Computed values

Si on Al's site next to a vacancy of N in wurtzite AlN in P63mc was studied in HSE06 hybrid DFT (remark: Si_Al–v_N(-4) may not be converged), where its E_bind (Si_Al⁻ + Va_N²⁻ + e⁻ → (Si_Al-Va_N)⁴⁻, energy released on pairing) equals 2.68 eV.